Simulation summary

* chalcopyrite zinc tin antimonide, C substitutional on Sb (CSb): HSE06 transition level above valence band (0/-1) 0.02 eV, transition level below conduction band (0/-1) 0.56 eV
* monoclinic CdSiAsP [#9], C substitutional on As (CAs): HSE06 transition level above valence band (0/-1) 0.02 eV, transition level below conduction band (0/-1) 1.79 eV
* aluminum nitride, O–Zr complex (ON–ZrAl): HSE06 transition level above valence band (-1/-2) 5.35 eV, transition level below conduction band (-1/-2) 0.25 eV
* 24R-silicon carbide, Si vacancy (VSi), 3a (0, 0, 0.71): HSE06 transition level above valence band (+2/+1) 1.39 eV, transition level below conduction band (+2/+1) 1.22 eV, transition level above valence band (-1/-2) 2.51 eV, transition level below conduction band (-1/-2) 0.10 eV
* ScAlCO [P63mc], Al vacancy: HSE06 (remark: further charges may be stable) transition level above valence band (+3/+1) 1.06 eV, transition level below conduction band (+3/+1) 1.12 eV, transition level above valence band (+1/-2) 1.15 eV, transition level below conduction band (+1/-2) 1.03 eV, transition level above valence band (-2/-3) 1.46 eV, transition level below conduction band (-2/-3) 0.72 eV
* Ba3ZnNb2O9 [P-3m1], Nb vacancy: HSE06 transition level above valence band (0/-1) 1.86 eV, transition level below conduction band (0/-1) 2.49 eV, transition level above valence band (-1/-5) 2.31 eV, transition level below conduction band (-1/-5) 2.05 eV
* tetragonal copper indium aluminum telluride Cu2InAlTe4 [#121], N substitutional on Te (NTe): r²SCAN+rVV10 with HSE06 band edges transition level above valence band (0/-1) 0.05 eV, transition level below conduction band (0/-1) 1.15 eV
* hexagonal Ba3Te2O9 [#194], Sb substitutional on Te (SbTe): HSE06 (remark: further charges may be stable) transition level above valence band (+1/0) 0.48 eV, transition level below conduction band (+1/0) 4.01 eV, transition level above valence band (0/-1) 0.90 eV, transition level below conduction band (0/-1) 3.59 eV
* Mg3WN4 [Pmn21], interstitial Mg: HSE06 transition level above valence band (+2/+1) 3.52 eV, transition level below conduction band (+2/+1) 1.31 eV
* sillimanite (Al2SiO5), B substitutional on Si (BSi): HSE06 transition level above valence band (0/-1) 1.53 eV, transition level below conduction band (0/-1) 5.55 eV
* rhombohedral magnesium orthotellurate [#146], Mg interstitial (Mg(i)): r²SCAN with HSE06 band edges (remark: further charges may be stable) transition level above valence band (+2/0) 3.89 eV, transition level below conduction band (+2/0) 1.15 eV
* hexagonal zinc telluride [#186], Te interstitial (Te(i)): r²SCAN+rVV10 with HSE06 band edges transition level above valence band (+2/+1) 0.03 eV, transition level below conduction band (+2/+1) 2.30 eV, transition level above valence band (+1/0) 0.36 eV, transition level below conduction band (+1/0) 1.96 eV, transition level above valence band (0/-2) 2.07 eV, transition level below conduction band (0/-2) 0.25 eV
* cubic indium oxide, C–H complex (C(O)–H(i)): PBE0 transition level above valence band (+1/-1) 2.85 eV
* β-gallium oxide, S–O complex (S(O)–O(i)): HSE06 (remark: S_O–O_i(+2) has rearranged away from the named sites) transition level above valence band (+2/0) 2.22 eV, transition level below conduction band (+2/0) 1.96 eV
* orthorhombic hafnium oxide [#29], La substitutional on Hf (LaHf): r²SCAN with HSE06 band edges transition level above valence band (0/-1) 0.82 eV, transition level below conduction band (0/-1) 5.27 eV
* Zn2SeS [R3m], F on Se's site: DD-RSH-CAM transition level above valence band (+1/-1) 2.57 eV, transition level below conduction band (+1/-1) 0.66 eV
* monoclinic yttrium copper selenide YCuSe2 [#10], antisite Y on the Cu sublattice (YCu): HSE06 (remark: further charges may be stable) transition level above valence band (+2/+1) 1.40 eV, transition level below conduction band (+2/+1) 0.21 eV
* Mg8B5N10I [Imma], I vacancy: HSE06 transition level above valence band (+1/0) 3.07 eV, transition level below conduction band (+1/0) 0.86 eV, transition level above valence band (0/-1) 3.89 eV, transition level below conduction band (0/-1) 0.04 eV
* HZO [#7], Ga–Ga complex (GaHf–GaHf), modeled as an ordered alloy: HSE06 (remark: the host may rearrange around Ga_Hf–Ga_Hf(+1); a lower state of Ga_Hf–Ga_Hf(+1) may be missing; the host may rearrange around Ga_Hf–Ga_Hf(0)) transition level above valence band (+1/0) 0.62 eV, transition level below conduction band (+1/0) 4.97 eV
* monoclinic magnesium gallium oxide MgGa4O7 [#15], Mn substitutional on Mg (MnMg): r²SCAN with HSE06 band edges transition level above valence band (+2/+1) 0.72 eV, transition level below conduction band (+2/+1) 3.78 eV, transition level above valence band (+1/0) 2.73 eV, transition level below conduction band (+1/0) 1.78 eV
* BeZnGe2As4 [I-42m], Al on Be's site: r²SCAN with HSE06 band edges transition level above valence band (+1/0) 0.45 eV, transition level below conduction band (+1/0) 0.01 eV
* alpha-zinc pyrovanadate, O vacancy (Vac(O)), 8f site, fractional coordinates 0.22, 0.42, 0.11: DD-RSH-CAM transition level above valence band (+2/+1) 2.64 eV, transition level below conduction band (+2/+1) 3.17 eV
* monoclinic Ca6K2Si4O15 [#13], N substitutional on O (NO), on the 2e position, fractional coordinates 0, 0.26, 0.25: r²SCAN with HSE06 band edges transition level above valence band (0/-1) 2.24 eV, transition level below conduction band (0/-1) 4.42 eV
* clinopyroxene magnesium metagermanate [#15], O interstitial (O(i)): r²SCAN with HSE06 band edges (remark: further charges may be stable) transition level above valence band (+1/0) 0.83 eV, transition level below conduction band (+1/0) 3.76 eV, transition level above valence band (0/-2) 2.77 eV, transition level below conduction band (0/-2) 1.82 eV
* GeIrSe [P21], Cl on Se's site, site 2a at 0.34 0.26 0.94: HSE06 transition level above valence band (+1/0) 0.77 eV, transition level below conduction band (+1/0) 0.58 eV, transition level above valence band (0/-1) 0.89 eV, transition level below conduction band (0/-1) 0.46 eV
* MgScGaO4 [Imma], Sc vacancy: r²SCAN with HSE06 band edges transition level above valence band (-2/-3) 2.88 eV, transition level below conduction band (-2/-3) 1.90 eV
* MgCd4S5 [R3m], Tm on Cd's site, site 3a at 0 0 0.8: HSE06 (remark: 4f levels left out) transition level above valence band (+1/0) 2.35 eV, transition level below conduction band (+1/0) 0.04 eV
* Bi4NbO8Br [Pbcn], Br vacancy: r²SCAN with HSE06 band edges (remark: By its imaginary polar vibration the perfect crystal would distort at 0 K, and these numbers are for the undistorted form) transition level above valence band (+1/0) 2.79 eV, transition level below conduction band (+1/0) 0.00 eV
* amorphous SiNO (atomic ratio Si:N:O = 40:40:20), Y substitutional on Si (YSi), arithmetic mean over sites: r2SCAN (remark: the same calculation in HSE06 failed its lab check in oxides; a learned potential made the glass) transition level above valence band (0/-1) 0.40 eV
* inverse spinel magnesium gallate [#74], interstitial H (H(i)): DD-RSH-CAM transition level above valence band (+1/-1) 5.42 eV, transition level below conduction band (+1/-1) 0.72 eV
* Y2O2(O2) [C2/m], Y vacancy: r²SCAN with HSE06 band edges (remark: further charges may be stable) transition level above valence band (-2/-3) 2.38 eV, transition level below conduction band (-2/-3) 3.36 eV
* orthorhombic barium magnesium telluride BaMgTe2 [#62], Mg vacancy (VMg): HSE06 (remark: further charges may be stable) transition level above valence band (+2/0) 0.01 eV, transition level below conduction band (+2/0) 1.94 eV, transition level above valence band (0/-2) 0.50 eV, transition level below conduction band (0/-2) 1.45 eV